P4/mmm NbIr(110) grown on Pmmn Cu3Al(001) was studied in r²SCAN+rVV10, where its ideal work of separation equals 3.91 J/m², its minimum atom–atom distance between film and substrate equals 2.39 Å and its Φ(NbIr) − Φ(Cu3Al) equals -0.00564 eV.
Within r²SCAN+rVV10, V(110) deposited on Y2O3(110) (bixbyite structure) (remark: this method failed a lab check: a work of adhesion's change between two substrates) is found to have an ideal work of separation of 1.72 J/m², a min(W_sep, 2γ_metal) of 1.72 J/m² and a θc of 114 °.
Within r²SCAN+rVV10, P6/mmm YSi2(10-10) grown on Pnma PtSi(011), lattice match 4 is found to have an ideal work of separation of 1.74 J/m², a minimum atom–atom distance between film and substrate of 2.31 Å and a Φ(YSi2) − Φ(PtSi) of -0.362 eV.
Within r²SCAN+rVV10, P-3m1 La2O3(01-11) on I41/amd YPO4(100) is found to have an ideal work of separation of 1.29 J/m², a minimum atom–atom distance between film and substrate of 2.15 Å and an interface dipole potential of -1.34 eV.